Simulation summary

Calculations on Ca2MnN2 [C2/m] with DFT (PBEsol) (remark: not the ground state) yield an average distance from Mn to its 3 nearest neighbors of 1.806 angstrom.